Calculated properties

compound; symmetry; functional; result
GaYLaSi; Amm2, orthorhombic; SCAN; volume of the conventional unit cell (8 atoms) 197.8 Å³
K2PdF3I; Amm2; SevenNet-l3i5 (machine-learned potential); "cell volume V 308.5 Å³; number of atoms in the cell 14"
FeCrO2(OH)2; P21/c; r²SCAN; cell volume V (16 atoms) 126.4 Å³
CaCN2; R-3m; GGA-PBE; "conventional cell volume (hexagonal axes, Z = 3) 177.9 Å³; volume per atom 14.82 Å³"
VSi2C2Sn; P3m1; PET-OMat-S (machine-learned potential); unit cell volume (Z = 1) 83.44 Å³
Al4GaN5; R3m, rhombohedral; r²SCAN+rVV10; conventional cell volume (hexagonal axes, 30 atoms) 316.8 Å³
AlCuRu; F-43m, cubic; r²SCAN; cell volume V (Z = 4) 190.1 Å³
Cu10Au3AgMg2; Cm, monoclinic; r²SCAN; conventional cell volume (32 atoms) 454.2 Å³
Hf3CO4; R-3m; r²SCAN; unit cell volume (hexagonal axes, 24 atoms) 272.4 Å³
Y4Al3N7; R3m; HISS; volume of the conventional unit cell (hexagonal axes, Z = 3) 491.1 Å³
AlHf4P; I422, tetragonal; SevenNet-0 (machine-learned potential); "volume of the conventional unit cell 225.9 Å³; number of formula units Z 2"
AuCu4Pd15; P4/mmm, tetragonal; r²SCAN; unit cell volume (Z = 1) 288.2 Å³
KCaIrH6; F-43m; N12; unit-cell volume (36 atoms) 414.8 Å³
AlGa2As2P; I-4m2, tetragonal; PBEsol+D3(BJ); unit cell volume (12 atoms) 259.2 Å³
(NH4)3KCu2Cl8·4H2O; P-4; r²SCAN+rVV10; "cell volume 437.8 Å³; number of atoms in the cell 38"
BaIr2P2; I4/mmm; PET-OMAD-S (machine-learned potential); "unit cell volume 194.5 Å³; number of atoms in the cell 10"